Calculated properties

Q: What does DFT (r2SCAN) give for VAlGe (Fdd2, No. 43)?
A: The magnetic moment per formula unit is 0.00 μB.

Q: What does DFT (r2SCAN) give for Ba3LaY8O16 (Pmn21)?
A: The magnetic moment per formula unit is 0.00 μB.

Task: estimate the DFT (r2SCAN) result for Y2Ti2Co15 (R-3m, No. 166).
Answer: magnetic moment per formula unit 21.24 μB

Task: estimate the r²SCANh result for MgHg7Zn8S16 (P1, No. 1).
Answer: magnetic moment per formula unit 0.00 μB

Task: estimate the DFT (r2SCAN) result for HgPd2Te3 (P-3m1).
Answer: magnetic moment per formula unit 0.00 μB

Q: What does DFT (PBEsol) give for Cu3As (P63/mmc)?
A: The magnetic moment per formula unit is 0.00 μB.

Q: What does HSEsol give for Tl2Mg7Hg7Cd16S32 (P-42m, No. 111)?
A: The magnetic moment per formula unit is 0.00 μB.

Task: estimate the r²SCAN+rVV10 result for C7H8Cu2N16 (P-1, No. 2).
Answer: magnetic moment per formula unit 0.00 μB

Q: What does MGGAC give for LiBaAgVSe4 (I-4, No. 82) (remark: another spin order may be lower)?
A: The magnetic moment per formula unit is 1.00 μB.

Task: estimate the mBEEF result for FeSnPb (Ima2, No. 46) (remark: another spin order may be lower).
Answer: magnetic moment per formula unit 2.18 μB

Task: estimate the DFT (r2SCAN) result for CaRu4B4 (P4_2/n, No. 86).
Answer: magnetic moment per formula unit 0.00 μB

Q: What does DFT (r2SCAN) give for BaPt63 (Fm-3m, No. 225) (remark: the magnetic order is undecided)?
A: The magnetic moment per formula unit is 15.03 μB.

Q: What does DFT (r2SCAN) give for K2Sc2Se3 (R-3m, No. 166)?
A: The magnetic moment per formula unit is 0.00 μB.

Q: What does DFT (r2SCAN) give for BaGa2Sb2O7 (R32, No. 155)?
A: The magnetic moment per formula unit is 0.00 μB.

Task: estimate the r²SCAN+rVV10 result for Ag2SnBr6 (P-31m).
Answer: magnetic moment per formula unit 0.00 μB

Q: What does DFT (r2SCAN) give for MnCo2PtNi4 (P4/mmm, No. 123) (remark: another spin order may be lower)?
A: The magnetic moment per formula unit is 10.59 μB.

Q: What does revTPSS give for YCo2P2 (I4/mmm, No. 139) (remark: other calculations of this phase find no net moment)?
A: The magnetic moment per formula unit is 1.43 μB.

Task: estimate the DFT (PBE) result for KMgFeH7 (R3).
Answer: magnetic moment per formula unit 0.00 μB

Task: estimate the DFT (r2SCAN) result for Cs2Cr2Al2O7 (Imm2) (remark: another spin order may be lower).
Answer: magnetic moment per formula unit 3.99 μB

Q: What does DFT (r2SCAN) give for BaLu2S4 (Pnma, No. 62)?
A: The magnetic moment per formula unit is 0.00 μB.

Q: What does r²SCAN+D3 give for rhombohedral Bi2Te3 (R-3m)?
A: The magnetic moment per formula unit is 0.00 μB.

Task: estimate the DFT (r2SCAN) result for ZnBe2S3 (Fdd2, No. 43).
Answer: magnetic moment per formula unit 0.00 μB

Task: estimate the DFT (LDA) result for TiCoIrAl (P4_222, No. 93) (remark: another spin order may be lower).
Answer: magnetic moment per formula unit 0.70 μB

Task: estimate the HISS result for Mg3Gd2Ni2 (Cmmm, No. 65) (remark: other calculations of this phase find no net moment).
Answer: magnetic moment per formula unit 14.70 μB